DFT results

| Formula | Space group | System | Method | Remark | Result |
|---|---|---|---|---|---|
| YZrPt4Al2 | P-6m2 | - | PET-OMat-S (machine-learned potential) | without LO-TO splitting | highest phonon wavenumber at q = 0 (without LO–TO splitting) 305 cm⁻¹ |
| Nb2V2W | Cmcm | - | r²SCAN | - | electric field gradient Vzz at W -4.20 ×10²¹ V/m²; ηQ(W) 0.87 |
| AlVF5 | Immm | - | r2SCAN+U | - | magnetization M 0.43 μ_B/atom |
| Cd2ICl3 | Cm | - | r2SCAN+rVV10 | - | lowest q = 0 optical phonon frequency ν_opt (minus sign if imaginary) 17.32 cm⁻¹ |
| Co5Ga4Al | P4/mmm | -0.75% uniaxial strain along [110] | HSE06 | - | atomic volume 11.3 Å³/atom |
| V2CuSn | P4/mmm | - | r²SCAN | - | atomic volume 15.3 Å³/atom |
| TaN2 | C2/m | - | r²SCAN | the magnetic order is undecided | highest magnetic moment on any atom 0.07 μB; saturation magnetization 0.01 T; spin polarization ratio at the Fermi energy (absolute value) 29 % |
| AmOBr | P4/nmm | - | r2SCAN+rVV10 | - | shortest Am–O distance 2.32 Å; shortest Am–Br distance 3.19 Å |
| Mg31ZnO32 | Pm-3m | - | r2SCAN shifted to the HSE06 gap | - | RI (long-wavelength limit) 1.69; electronic contribution to the dielectric constant 2.87; refractive index at 589 nm 1.71; Abbe value 66; photon energy at which the direct absorption coefficient reaches 1 μm⁻¹ 6.41 eV; calculated E_onset − Eg 0.09 eV |
| C4H10Cl4MoO2 | Cc | - | HSE06 | - | calculated min. direct gap 1.71 eV |
| Hf2TiS3 | P-62c | - | PBEsol | - | compression modulus 160 GPa |
| Hf3Rh | P4/mmm | - | r²SCAN | - | atomic volume 19.5 Å³/atom |
| Cu3VSe2S2 | Cmm2 | - | r²SCAN | - | ΔHf -0.65 eV atom⁻¹ |
| YCuTeS | P21/c | Cu vacancy | DD-RSH-CAM | - | charge-state transition level (0/−) referenced to the VBM 0.01 eV; charge-state transition level (0/−) under the CBM 1.16 eV |
| LaRhH6 | R-3m | - | LDA | - | lowest q = 0 optical phonon frequency ν_opt (minus sign if imaginary) 89.17 cm⁻¹ |
| Rb2KCdF5 | Immm | - | r²SCAN | - | electron density-of-states effective mass 0.53 m0; effective density of states in the conduction band at 300 K 9.7e+18 cm⁻³; CB1–CB2 separation 2.45 eV; effective hole mass 1.9 m0; hole density-of-states effective mass 6.7 m0; Nv at 300 K 4.4e+20 cm⁻³ |
| C9H17NO4 | P21 | - | r2SCAN+rVV10 | - | electron effective mass 2.10 m0 |
| Sc2TeS2 | Immm | (010) surface | r2SCAN+rVV10 | - | surface energy γ 0.54 J m-2 |
| RhCuZn3 | Cmcm | - | r²SCAN | - | 4d-projected electron count per Rh site in the occupied bands 8.9; normalized first moment of the occupied Rh 4d projected density of states about EF -2.43 eV; 3d-projected electron count per Cu site in the occupied bands 9.8; normalized first moment of the occupied Cu 3d projected density of states about EF -3.21 eV; 3d-projected electron count per Zn site in the occupied bands 10; normalized first moment of the occupied Zn 3d projected density of states about EF -7.62 eV |
| Sc2O2S | P63/mmc | interstitial S | r2SCAN with HSE06 band edges | - | N_unpaired (q = +2) 0.00; N_unpaired (q = +1) 1; N_unpaired (q = 0) 0.00; N_unpaired (q = -2) 0.00 |
| wurtzite-stannite Ag2ZnSiS4 | - | - | HSE06 | - | ΔHf -0.61 eV atom⁻¹ |
| CsYVCl6 | P312 | - | r2SCAN+U+rVV10 | - | saturation magnetization 0.12 T |
| Cs2KNp2O7 | P-1 | 237Np Mössbauer parameters | r²SCAN | - | average isomer shift relative to NpAl2 -46 mm/s |
| Cs2BaOs3O12 | R-3m | - | r²SCAN | - | shortest Os–O distance 1.77 Å; shortest Ba–O distance 2.78 Å; shortest Cs–O distance 3.00 Å |